LaPtZn (space group P-6m2, hexagonal); r2SCAN; cell volume: 67.37 Å³; number of formula units Z: 1
B2 IrAl (space group Pm-3m, cubic); optB86b-vdW; cell volume V: 27.16 Å³; number of atoms in the cell: 2
Ca6HfSe2S6 (space group Fm-3m); PBEsol; unit cell volume: 1455 Å³; number of atoms in the cell: 60
Zn2TiGeO6 (space group R3, rhombohedral); r2SCAN; unit cell volume (hexagonal axes): 295.4 Å³; number of formula units Z: 3
RbBrF (space group I4/mmm, tetragonal); MS-PBEl; cell volume: 354.5 Å³; number of formula units Z: 4
RuIrCu2Zn4 (space group P4/mmm, tetragonal); r2SCAN; conventional cell volume: 103.9 Å³; number of formula units Z: 1; volume per atom: 12.99 Å³
TiCl2 (space group P-3m1, trigonal); optB86b-vdW; unit cell volume: 57.57 Å³; number of formula units Z: 1; volume per atom: 19.19 Å³
Zn2HgSeTe2 (space group I-4m2, tetragonal); Stillinger-Weber (force field); cell volume (12 atoms): 335.9 Å³
Ba3HfTi2O9 (space group P-3m1, trigonal); r2SCAN; cell volume V: 199.8 Å³; number of formula units Z: 1
SrGeSe2 (space group Cm, monoclinic); vdW-DF-C09; volume of the unit cell (Z = 2): 220.4 Å³
Ge2AsP3 (space group Pnma, orthorhombic); r2SCAN; unit cell volume: 557.3 Å³; number of formula units Z: 4
CdMn2UO6 (space group P1, triclinic); r2SCAN+U+rVV10; conventional cell volume (20 atoms): 268.0 Å³
Ta2Mo3 (space group R-3m, rhombohedral); r2SCAN; unit-cell volume (hexagonal axes, Z = 3): 247.2 Å³; volume per atom: 16.48 Å³
EuPt6Ga2Al4 (space group Immm); PBE+U; unit cell volume (26 atoms): 439.7 Å³
VMnSi4 (space group C2/m); PBEsol; cell volume: 141.9 Å³; number of atoms in the cell: 12; volume per atom: 11.82 Å³
Ba2CuZn (space group R3m, rhombohedral); r2SCAN; cell volume (hexagonal axes): 455.5 Å³; number of atoms in the cell: 12
CuSc (space group Cmcm, orthorhombic); PBEsol; unit cell volume (8 atoms): 136.7 Å³
NaBiF6 (space group Fm-3m, cubic); SevenNet-0 (machine-learned potential); cell volume (32 atoms): 644.2 Å³
VMnRuGe (space group F-43m); r2SCAN; volume of the unit cell: 200.2 Å³; number of formula units Z: 4; volume per atom: 12.51 Å³
BiCdO3 (space group R3, rhombohedral); r2SCAN; volume of the conventional unit cell (hexagonal axes): 432.3 Å³; number of formula units Z: 6
KO3Br (space group R3m, rhombohedral); PET-OMat-S (machine-learned potential) (remark: doubtful: it relaxed to a cell whose proportions differ from the given one's by over 8%); unit cell volume (hexagonal axes, Z = 3): 283.9 Å³; volume per atom: 18.93 Å³
ordered Ag2HgSi0.5Ge0.5Se2Te2 (space group C2, monoclinic); PET-OMAD-S (machine-learned potential); unit cell volume: 902.4 Å³; number of atoms in the cell: 32
FeSbSe (space group P21/c, monoclinic); r2SCAN; cell volume V (12 atoms): 215.5 Å³
Pd2Al (space group I4/mcm, tetragonal); PET-MAD-S 1.6 (machine-learned potential); conventional cell volume (Z = 4): 177.8 Å³